DFT results

With HISS, we obtain for Pt$_{2}$IrCu$_{3}$ (P4/mmm) a unit-cell volume of 79.97 Å³, a number of atoms in the cell of 6 and a volume per atom of 13.33 Å³. Calculations on TaNbC$_{2}$ (P$\bar{3}$m1) with SevenNet-0 (machine-learned potential) yield a unit-cell volume of 47.56 Å³ and a number of formula units Z of 1. Calculations on CuIn$_{3}$ (Cmcm) with r2SCAN yield a unit-cell volume of 357.3 Å³ and a number of atoms in the cell of 16. With SevenNet-0 (machine-learned potential), we obtain for Na$_{2}$CoO$_{2}$ (R$\bar{3}$m) a unit-cell volume (hexagonal axes) of 260.5 Å³, a number of atoms in the cell of 15 and a volume per atom of 17.37 Å³. With r2SCAN, we obtain for W (Im-3m) a unit-cell volume (2 atoms) of 31.45 Å³. Calculations on Ag$_{3}$CuI$_{4}$ (R$\bar{3}$m) with PET-OMat-S (machine-learned potential) yield a unit-cell volume (hexagonal axes) of 661.4 Å³, a number of formula units Z of 3 and a volume per atom of 27.56 Å³. With LDA, we obtain for YMgGe (P$\bar{6}$2m) a unit-cell volume (Z = 3) of 186.9 Å³. Calculations on Pt$_{2}$Cd$_{3}$ (P$\bar{3}$m1) with r2SCAN+rVV10 yield a unit-cell volume of 97.50 Å³ and a number of formula units Z of 1. With PET-OMat-S (machine-learned potential), we obtain for Zn$_{3}$SSe$_{2}$ (Cc) a unit-cell volume (Z = 4) of 538.2 Å³. Calculations on SnH$_{3}$Br (Cmc2$_{1}$) with HSE06+D3 yield a unit-cell volume (Z = 4) of 411.7 Å³. Calculations on Ag$_{3}$BiSe$_{4}$ (C2/m) with r2SCAN yield a unit-cell volume (Z = 2) of 372.3 Å³. Calculations on BeLi$_{2}$Br$_{4}$ (I$\bar{4}$2m) with HSE06 yield a unit-cell volume of 373.8 Å³, a number of atoms in the cell of 14 and a volume per atom of 26.70 Å³. Calculations on SrCuTeF (P4/nmm) with r2SCAN+SOC yield a unit-cell volume of 165.5 Å³, a number of atoms in the cell of 8 and a volume per atom of 20.68 Å³. With r2SCAN, we obtain for Zr$_{2}$VSi$_{2}$ (P4/mbm) a unit-cell volume of 169.4 Å³ and a number of atoms in the cell of 10. Calculations on Zn2STe (R3m) with r2SCAN yield a unit-cell volume (hexagonal axes) of 287.1 Å³ and a number of atoms in the cell of 12. Calculations on Sc2FeZnC (C2/m) with PBEsol yield a unit-cell volume (10 atoms) of 146.1 Å³. Calculations on Zr3Te5Se (R3) with rVV10 yield a unit-cell volume (hexagonal axes, 27 atoms) of 827.0 Å³ and a volume per atom of 30.63 Å³. Calculations on nitrogen monosulfide (P2$_{1}$/c) with PBEsol+D4 yield a unit-cell volume (Z = 4) of 121.5 Å³. Calculations on TiNiSi$_{3}$ (Cmmm) with PBE yield a unit-cell volume (20 atoms) of 287.2 Å³ and a volume per atom of 14.36 Å³. With PBEsol, we obtain for PtPdSi$_{2}$ (Pmn2$_{1}$) a unit-cell volume of 117.7 Å³ and a number of atoms in the cell of 8. With r2SCAN, we obtain for GaIn$_{3}$N$_{3}$As (P3m1) a unit-cell volume of 137.1 Å³, a number of formula units Z of 1 and a volume per atom of 17.14 Å³. Calculations on Zn$_{2}$Ti$_{2}$SnO$_{8}$ (C2/m) with r2SCAN+rVV10 yield a unit-cell volume of 298.4 Å³ and a number of atoms in the cell of 26. With MACE-MPA-0 (machine-learned potential), we obtain for HfTi$_{2}$ZrO$_{8}$ (Imm2) a unit-cell volume of 284.0 Å³, a number of atoms in the cell of 24 and a volume per atom of 11.83 Å³. With PBEsol, we obtain for NbAl$_{2}$ (P6/mmm) a unit-cell volume of 48.05 Å³ and a number of formula units Z of 1.